DFT-PBEsol predicts that Li2Rb2TeSe [Imma] has a conventional cell volume (24 atoms) of 688.0 Å³ and a volume per atom of 28.67 Å³. DFT (r2SCAN) gives Pt4Si7 [P63/mmc] a conventional cell volume (22 atoms) of 350.9 Å³.